Simulation summary

With r2SCAN+rVV10, we obtain for orthorhombic CsGaSe3Sr (space group Cmcm) an avg. Bader vol. (Cs) of 39.5 Å³, an avg. Bader vol. (Sr) of 19.0 Å³, an avg. Bader vol. (Ga) of 15.3 Å³ and an avg. Bader vol. (Se) of 41.4 Å³.
Calculations on monoclinic CsPbS2Tl (space group C2/m) with r2SCAN+rVV10 yield an avg. Bader vol. (Cs) of 37.8 Å³, an avg. Bader vol. (Tl) of 32.7 Å³, an avg. Bader vol. (Pb) of 29.8 Å³ and an avg. Bader vol. (S) of 33.3 Å³.